Calculated properties

Within DFT-r2SCAN, La₅Co₂Au (space group I4/mcm, no. 140) is found to have a magnitude of the Co spin magnetic moment with spin-orbit coupling of 1.01 μB.
Within HISS, YSc₆Se₇S (space group P4̄m2, no. 115) (middle pair) is found to have an electronic DOS in a window of about ±0.4 eV centered on the Fermi energy of 0.386 states/eV per atom.
Within Boltzmann equation in PET-OMat, on a structure that the potential relaxed and DFT didn't, CuHgO2 (space group I41/a) (temperature: 300) is found to have a Tr(κ_L)/3 at 300 K (BTE, ML interatomic potential) of 4.01 W/mK, a lattice thermal conductivity along the most conductive direction at 300 K from the Boltzmann transport equation with a machine-learned potential of 4.28 W/mK, a min. principal κ_L (300 K, BTE, MLIP) of 3.46 W/mK, a κ_L anisotropy (max/min) at 300 K from the phonon BTE with an ML potential of 1.24, a Tr(κ_L)/3 of the isotope-pure crystal at 300 K from the phonon Boltzmann equation with an ML interatomic potential of 4.05 W/mK and a mean relative phonon linewidth at 300 K (BTE, machine-learning potential) of 1.97 %.
Within r2SCAN with hybrid band edges, amorphous Ho0.7Ti0.3O1.2N0.3 on GaN (remark: a learned potential made the glass; this method failed a lab check: barrier for electrons; 4f levels left out) is found to have an electron tunneling barrier of 0.965 eV.
Within r2SCAN+rVV10, La₂NiSnS₆ (space group Cc, no. 9) is found to have a D_calc of 5.08 g cm⁻³, a signed distance to the hull of all other phases (positive above) of 49 meV/atom, an atomization energy per atom of 5.04 eV/atom and a total DOS at the Fermi energy of 0.02 per eV per atom.
Within r2SCAN+rVV10, HgGeSe (010) (space group Pmn2₁, no. 31) (Hg termination above Hg, from the bulk band edges) is found to have a surface ionisation energy of 4.87 eV.
Within r2SCAN with HSE06 band edges, Al on C's site in Cs2PtC2 (space group P-3m1) is found to have a PL FWHM (300 K, hole capture, initial charge -1) of 0.32 eV.
Within DFT-r2SCAN, V₄Ru₅Si (space group P4/mmm, no. 123) is found to have an average Bader charge of V of 1.12 e, an average Bader charge of Ru of -1.03 e and an average Bader charge of Si of 0.65 e.
V₈Mn₂Fe (space group C2/m, no. 12) (double counting: fixed, bands: pbesol, kelvin: 600) was studied in PBEsol+DMFT at 600 K with a fixed double counting, paramagnetic, where its DMFT-calculated electronic gap of the paramagnet equals 0.0 eV, its effective mass enhancement from dynamical mean-field theory equals 1.32, its electronic specific heat coefficient γ per formula unit from dynamical mean-field theory equals 29.7 mJ/(mol K²), its max. long-lived local moment m_z (DMFT, PM phase) equals 0.34 μB and its largest DMFT instantaneous on-site magnetic moment (z component) equals 2.07 μB.
Within r2SCAN+rVV10, P42/mnm RuO2(110) on R-3m Ca2PI(10-14) (remark: this method failed a lab check: work of separation) is found to have an ideal work of separation (W_sep) of 1.89 J m-2.
Within DFT-HSE06, KNa₂CeBr₆ (space group R3, no. 146) is found to have a calculated E_g of 4.85 eV.
Ca2Pt5Cu2In (space group P4/mbm) was studied in DFT-r2SCAN, where its ħω_p (intraband, unscreened) equals 3.72 eV, its lowest of the three principal unscreened plasma energies equals 3.29 eV, its first (lowest) plasmon energy equals 11.23 eV, its negative of the ratio of the real to the imaginary part of the permittivity at 633 nm equals 0.22, its opaque-surface solar absorptance α_sol equals 38 % and its luminous transmittance of a 10 nm thick film equals 25 %.
CsSbTe₂ (space group R3m, no. 160) (shear strain of +2.4% between the [0001] and [112̄0] directions) was studied in DD-RSH-CAM, where its calculated min. direct gap equals 1.626 eV.
V₅Mn₆Ge (010) (space group Cmmm, no. 65) (12.0 Å slab) was studied in DFT-PBEsol (remark: doubtful), where its net spin moment equals 0.15 μ_B/atom.
Within DFT-HSE06, C substituting for Al next to an Al-site vacancy in alpha-alumina (space group R3̄c, no. 167) (remark: v_Al(+3) can rearrange into a lower defect; the host may rearrange around v_Al(+3); v_Al can rearrange into a lower defect) is found to have an association energy (Fermi level at the valence band maximum, isolated defects minus complex) of -0.13 eV.
zinc germanium nitride (ZnGeN₂) (space group P2₁/c, no. 14) (300 K) was studied in DFT-r2SCAN, where its frequency at 50% cumulative lattice thermal conductivity equals 61 1/cm and its frequency at 90% cumulative lattice thermal conductivity equals 123 1/cm.
A random solid solution of Ru₀.₇₅Ta₁.₂₅O₅ (space group C2/c, no. 15) was studied in DFT-HSE06, where its calculated E_g equals 1.93 eV.
Ta₂VO₆ (space group P4₂/mnm, no. 136) was studied in r2SCAN+U, where its net spin moment equals 0.00 μ_B/atom.
Within DFT-HSE06, Mg₃Hg₂SSe₄ (space group R3m, no. 160) is found to have a calculated min. direct gap of 1.016 eV and an orientationally averaged effective hole mass (harmonic average) of 0.277 mₑ.
Within r2SCAN+rVV10, C₂₆H₃₈CuN₄O₈ (space group P1, no. 1) is found to have an average Bader charge of N of -1.33 e, an average Bader charge of H of 0.05 e, an average Bader charge of Cu of 1.21 e, an average Bader charge of C of 0.47 e and an average Bader charge of O of -1.24 e.
Fe5Rh2Pt (space group I4/mmm) was studied in DFT-r2SCAN, where its lightness (L*) equals 79, its a* equals 0.00, its CIELAB b* equals -2 and its C* value in CIELAB color space equals 2.
Within DFT-HSE06, NaPaBr₆ (space group C2/m, no. 12) is found to have a calculated minimum vertical gap between the valence and conduction bands of 3.45 eV, a calculated SOC-corrected band gap of 3.21 eV and a calculated smallest same-k valence-to-conduction gap with SOC of 3.23 eV.
Within DFT-PBEsol, LiY₂RuO₆ (space group P2₁/c, no. 14) (remark: not the ground state) is found to have a maximum local spin moment of 1.893 μB.
bismuth sulfate (Bi₂(SO₄)₃) (space group R3̄c, no. 167) was studied in DFT-r2SCAN (remark: has imaginary modes), where its electronic contribution to the dielectric constant equals 2.83, its index of refraction (n) equals 1.68, its Δn equals 0.033, its reflectance in the transparent region below the gap equals 0.065, its optical polarizability equals 26.8 Å³ per formula unit and its maximum polar-mode LO frequency ω_LO equals 1247 1/cm.